V$_6$PtIn (Pm$\bar{3}$, no. 200) by MACE-MPA-0 (machine-learned potential) -> cell volume V 117.2 Å³, number of atoms in the cell 8
arsenic(III) selenide (C2/m, no. 12) by PET-OMAD-S+D3(BJ) (machine-learned potential) -> cell volume V (20 atoms) 425.4 Å³
Ti$_3$NbCo$_4$Cu$_2$ (Amm2, no. 38) by hybrid DFT (HSE06) -> cell volume V 263.7 Å³, number of atoms in the cell 20
SrCa$_4$MgSe$_6$ (C2/m, no. 12) by DFT (PBEsol) -> cell volume V 606.5 Å³, number of formula units Z 2
Mn$_{15}$Co (Pm$\bar{3}$m, no. 221) by PET-OMat-S (machine-learned potential) -> cell volume V 182.2 Å³, number of formula units Z 1
NbRh (P4/mmm, no. 123) by DFT (r2SCAN) -> cell volume V (2 atoms) 31.27 Å³
ZnCuO$_2$ (P4/mmm, no. 123) by HSE06+D3(BJ) -> cell volume V (Z = 1) 36.89 Å³
Ti3Ge2 (P4/mbm) by DFT (r2SCAN) -> cell volume V (10 atoms) 160.0 Å³, volume per atom 16.00 Å³
Hf$_3$CdC$_2$ (P6$_3$/mmc, no. 194) by DFT (r2SCAN) -> cell volume V 189.9 Å³, number of formula units Z 2
TiGeO$_4$ (P2$_1$/c, no. 14) by MACE-MPA-0 (machine-learned potential) -> cell volume V 122.2 Å³, number of atoms in the cell 12
BaSrHgGe (P$\bar{4}$3m, no. 215) by DFT (r2SCAN) -> cell volume V (16 atoms) 513.4 Å³
ZrAs$_2$O$_5$ (P1, no. 1) by r2SCAN+rVV10 -> cell volume V 206.6 Å³, number of atoms in the cell 16
NbMo (Cmmm, no. 65) by DFT (PBEsol) -> cell volume V (Z = 2) 65.79 Å³, volume per atom 16.45 Å³
Rh$_3$SnB (R$\bar{3}$m, no. 166) by DFT (r2SCAN) -> cell volume V (hexagonal axes) 426.9 Å³, number of formula units Z 6
K2PuF7 (C2/c) by r2SCAN+U -> cell volume V (40 atoms) 595.6 Å³, volume per atom 14.89 Å³
tellurium trioxide (P6$_3$22, no. 182) by SCAN -> cell volume V (8 atoms) 87.42 Å³
HfMoZn$_4$ (F$\bar{4}$3m, no. 216) by DFT (r2SCAN) -> cell volume V (Z = 4) 353.5 Å³
CdSb$_2$ (I4$_1$22, no. 98) by hybrid DFT (HSE06) -> cell volume V 383.7 Å³, number of formula units Z 4
demicheleite-(Cl) (bismuth sulfide chloride) (Pnma, no. 62) by AM05 (remark: it relaxed far from the starting structure) -> cell volume V 348.2 Å³, number of formula units Z 4
GaAl$_2$N$_3$ (Cmc2$_1$, no. 36) by MACE-MPA-0 (machine-learned potential) -> cell volume V 264.4 Å³, number of formula units Z 4
ScBAlN$_3$ (P3m1, no. 156) by DFT (PBEsol) -> cell volume V 60.69 Å³, number of formula units Z 1
Hf$_3$ZrO$_8$ (P$\bar{4}$m2, no. 115) by DFT (PBEsol) -> cell volume V 131.3 Å³, number of atoms in the cell 12
Cs$_3$Rb$_2$AuBi$_2$ (R$\bar{3}$m, no. 166) by DFT (r2SCAN) -> cell volume V (hexagonal axes) 1091 Å³, number of formula units Z 3
Zn$_2$SeTe (Pm, no. 6) by DFT (PBEsol) -> cell volume V 99.86 Å³, number of formula units Z 1
GeTeSe$_4$ (C2/m, no. 12) by r2SCAN+rVV10 -> cell volume V (24 atoms) 663.1 Å³
Hf2Zr3In (P-6m2) by DFT (PBEsol) -> cell volume V (Z = 1) 133.3 Å³
Ca$_3$Zn$_3$Hg (Imm2, no. 44) by WC -> cell volume V (Z = 2) 331.4 Å³
CoNi$_2$Cu$_4$ (Immm, no. 71) by EAM (force field) -> cell volume V 160.2 Å³, number of formula units Z 2
Sr$_4$SSe$_3$ (Pmmm, no. 47) by PET-MAD-S 1.6 (machine-learned potential) -> cell volume V (8 atoms) 240.1 Å³
VRuC (Pmma) by DFT (PBE) -> cell volume V (Z = 6) 189.7 Å³
Ga$_3$AlAsSb$_2$P (Pm, no. 6) by DFT (r2SCAN) -> cell volume V (8 atoms) 199.9 Å³
chalcopyrite MgSiAs2 (I-42d) by SCAN -> cell volume V (Z = 4) 372.2 Å³